Computed values

Calculations on Ni3SbSn2 (space group P6/mmm) with N12 yield a conventional cell volume (6 atoms) of 100.1 Å³ and a volume per atom of 16.68 Å³.
With vdW-DF3-opt2, we obtain for Ac2AsBr2 (space group No. 164) a conventional cell volume of 174.1 Å³ and a number of formula units Z of 1.
With DFT-PBEsol, we obtain for VSnH (space group No. 187) a conventional cell volume of 37.01 Å³, a number of atoms in the cell of 3 and a volume per atom of 12.34 Å³.
With r²SCAN+rVV10, we obtain for BeCN2 (space group No. 185) a conventional cell volume of 193.2 Å³ and a number of atoms in the cell of 24.
With DFT (r2SCAN), we obtain for Zr6CuBi2 (space group No. 189) a conventional cell volume of 202.0 Å³, a number of formula units Z of 1 and a volume per atom of 22.45 Å³.
With DFT (r2SCAN), we obtain for Zr2NH2 (space group No. 164) a conventional cell volume of 51.20 Å³ and a number of formula units Z of 1.
With MACE-MPA-0 (machine-learned potential), we obtain for MgAlInSnO6 (space group No. 146) a conventional cell volume (hexagonal axes, Z = 3) of 338.2 Å³.
Calculations on Zn3Hg2Te5 (space group No. 160) with N12 yield a conventional cell volume (hexagonal axes) of 929.4 Å³ and a number of atoms in the cell of 30.
With DFT (r2SCAN), we obtain for InAl3P2Bi2 (space group No. 38) a conventional cell volume of 433.4 Å³ and a number of atoms in the cell of 16.
Calculations on MgBeTe2 (space group No. 122) with DFT (r2SCAN) yield a conventional cell volume of 443.8 Å³ and a number of atoms in the cell of 16.
Calculations on ZrTiRe4 (space group No. 186) with DFT (r2SCAN) yield a conventional cell volume of 201.1 Å³ and a number of atoms in the cell of 12.
With r²SCAN+SOC, we obtain for InGa2AlAs4 (space group No. 121) a conventional cell volume of 385.6 Å³ and a number of atoms in the cell of 16.
Calculations on stishovite (silica) with PET-OMat-S (machine-learned potential) yield a conventional cell volume of 48.30 Å³ and a number of atoms in the cell of 6.
Calculations on ScAl2InO6 (space group No. 146) with DFT-PBEsol yield a conventional cell volume (hexagonal axes, Z = 3) of 299.7 Å³.
With MACE-MPA-0 (machine-learned potential), we obtain for Rb2MnCl5Br (space group I4mm) a conventional cell volume of 531.9 Å³ and a number of atoms in the cell of 18.
With DFT-PBE, we obtain for Sc3AlN4 (space group No. 166) a conventional cell volume (hexagonal axes, 24 atoms) of 257.6 Å³.